r²SCAN predicts that SrLa₅Mg₄ in P4/mmm, No. 123 has a hull distance of 34 meV atom⁻¹, an E_coh of 2.90 eV/atom, a total DOS at the Fermi energy of 0.80 per eV per atom, a band-structure Sommerfeld coefficient γ_band of 18.8 mJ/(mol K²) and a density of 4.22 g cm⁻³.
r²SCAN predicts that Ca₄Pd₃Ag₂ in C2/m, No. 12 has a hull distance of 89 meV atom⁻¹, an E_coh of 3.41 eV/atom, a total DOS at the Fermi energy of 0.40 per eV per atom, a band-structure Sommerfeld coefficient γ_band of 8.46 mJ/(mol K²) and a density of 5.62 g cm⁻³.